Computed values

PBEsol predicts that ZrV2B2 [I4/mmm] has a unit cell volume of 113.8 Å³, a number of formula units Z of 2 and a volume per atom of 11.38 Å³. PBEsol predicts that VAg3 [P63/mmc] has a unit cell volume (Z = 2) of 131.4 Å³. r²SCAN predicts that TiNb2Mo2N5 [P3m1] has a unit cell volume of 103.1 Å³, a number of atoms in the cell of 10 and a volume per atom of 10.31 Å³. r²SCAN predicts that CoCu [P-3m1] has a unit cell volume of 66.60 Å³, a number of atoms in the cell of 6 and a volume per atom of 11.10 Å³. r²SCAN gives Sc6Cu5Ga [Cmmm] a unit cell volume (24 atoms) of 414.5 Å³. r²SCAN predicts that LaIr4Ge6 [I-42m] has a unit cell volume of 400.2 Å³ and a number of formula units Z of 2. r2SCAN+rVV10 predicts that Ti2MnS6 [C2/m] has a unit cell volume of 342.1 Å³ and a number of atoms in the cell of 18. r2SCAN+rVV10 gives bcc V a unit cell volume (2 atoms) of 26.32 Å³ and a volume per atom of 13.16 Å³. MACE-MPA-0 (machine-learned potential) predicts that Ba3Lu2S6 [I4/mmm] has a unit cell volume (22 atoms) of 652.5 Å³. r2SCAN-L gives rocksalt ZnS [Fm-3m] a unit cell volume of 130.9 Å³ and a number of atoms in the cell of 8. HSE06 gives Pd3Sn [Fm-3m] a unit cell volume (16 atoms) of 257.2 Å³ and a volume per atom of 16.07 Å³. r²SCAN predicts that ordered In0.4Ga0.6P0.4Sb0.6 [R3m] has a unit cell volume (hexagonal axes) of 830.1 Å³ and a number of atoms in the cell of 30. r²SCAN gives BaAg2GeS4 [I-42m] a unit cell volume (Z = 2) of 379.7 Å³. r2SCAN+rVV10 gives Ca3TeO6 [R-3] a unit cell volume (hexagonal axes, 60 atoms) of 833.4 Å³ and a volume per atom of 13.89 Å³. rVV10 gives C10H12N2 [P-1] (remark: doubtful: two programs disagree under rVV10) a unit cell volume of 409.9 Å³ and a number of atoms in the cell of 48. PBEsol predicts that Ti8N [P42/mnm] has a unit cell volume of 275.1 Å³ and a number of formula units Z of 2. HSE06 gives ordered Ba0.5Ca0.5MoO4 [P2/c] a unit cell volume of 358.6 Å³ and a number of atoms in the cell of 24. SOGGA predicts that TiCuZn [P4mm] has a unit cell volume (6 atoms) of 81.51 Å³. PBEsol predicts that Ti2Nb4NiRu5 [I4/mmm] has a unit cell volume (Z = 2) of 354.9 Å³. r²SCAN predicts that RbSrCl3 [Pnma] has a unit cell volume (Z = 4) of 670.6 Å³. r²SCAN predicts that Na2TlPSe4 [I-42m] has a unit cell volume of 452.7 Å³, a number of formula units Z of 2 and a volume per atom of 28.29 Å³. LDA gives Zr3O [P6322] a unit cell volume (Z = 2) of 136.6 Å³. rSCAN gives rocksalt SnS [Fm-3m] a unit cell volume of 195.9 Å³ and a number of formula units Z of 4. PET-OMAD-S (machine-learned potential) gives Li3PbGaTe4 [P-43m] a unit cell volume of 276.3 Å³ and a number of formula units Z of 1. r2SCAN+rVV10 predicts that RaMgBiH [P3m1] has a unit cell volume (Z = 1) of 112.0 Å³. r²SCAN predicts that ScGaSiO5 [P-1] has a unit cell volume (80 atoms) of 899.2 Å³. r2SCAN+SOC gives ScHf5 [P-62m] a unit cell volume of 134.8 Å³ and a number of formula units Z of 1. r2SCAN+rVV10 predicts that C16H14N2O4S [P21] has a unit cell volume (Z = 2) of 720.0 Å³. r2SCAN+rVV10 gives CoHf2Se6 [P-3m1] a unit cell volume of 203.3 Å³ and a number of atoms in the cell of 9. PET-OMAD-S (machine-learned potential) gives Pb2ZnH6 [I4/mmm] a unit cell volume (18 atoms) of 196.8 Å³ and a volume per atom of 10.93 Å³. r²SCAN predicts that In8Ge6O20(BO4)(PO4) [P1] has a unit cell volume (44 atoms) of 549.1 Å³ and a volume per atom of 12.48 Å³. MACE-MPA-0 (machine-learned potential) gives Ca4LaB3O10 [Cm] a unit cell volume of 477.6 Å³ and a number of atoms in the cell of 36.